First-principles data

Task: estimate the r2SCAN+rVV10 result for KZnF3(100) on Ba2ZrO4(001).
Answer: interfacial work of separation 2.44 J/m^2, shortest interatomic distance across the interface 1.91 angstrom and interfacial dipole shift 1.65 eV

Q: What does r2SCAN+rVV10 give for AgInO2(01-12) on LaSF(001)?
A: The interfacial work of separation is 0.92 J/m^2, the shortest interatomic distance across the interface is 2.20 angstrom and the interfacial dipole shift is -0.07 eV.

Q: What does r2SCAN+rVV10 give for P-3m1 HfS2(0001) on Pnma GeS(100)?
A: The interfacial work of separation is 0.31 J/m^2, the shortest interatomic distance across the interface is 3.24 angstrom and the interfacial dipole shift is 0.41 eV.

Task: estimate the r2SCAN+rVV10 result for CaCrO4(101) on SrBi2O4(100).
Answer: interfacial work of separation 0.47 J/m^2, shortest interatomic distance across the interface 2.41 angstrom and interfacial dipole shift 0.09 eV

Q: What does r2SCAN+rVV10 give for R3m InSe(0001) on Fm-3m Cs2TeCl6(110)?
A: The interfacial work of separation is 0.130 J/m^2, the shortest interatomic distance across the interface is 3.38 angstrom and the interfacial dipole shift is 0.0186 eV.

Q: What does r2SCAN+rVV10 give for ErSb(100) on cubic HfO2(111) (remark: this method failed a lab check: work of separation)?
A: The interfacial work of separation is 0.99 J/m^2.

Task: estimate the r2SCAN+rVV10 result for hexagonal YSi2(10-10) on TiS3(001) (remark: this method failed a lab check: work of separation).
Answer: interfacial work of separation 0.33 J/m^2

Q: What does r2SCAN+rVV10 give for Fm-3m PaN(111) on P21/m MoTe2(001)?
A: The interfacial work of separation is 2.32 J/m^2, the shortest interatomic distance across the interface is 3.05 angstrom and the ΔΦ (film relative to the substrate) is -1.43 eV.